DFT results

According to PBE, FeCoB (Fmmm) has a unit cell volume of 212.1 Å³, a number of formula units Z of 8 and a volume per atom of 8.838 Å³. According to PBE, B2NP (R3m) has a unit cell volume (hexagonal axes, Z = 3) of 106.4 Å³. According to PBEsol, PdCd<sub>3</sub> (Pm-3m) has a unit cell volume of 72.04 Å³ and a number of formula units Z of 1. At the HSE06 level, Zn3Be2Te4Se (C2) shows a cell volume of 497.6 Å³ and a number of atoms in the cell of 20.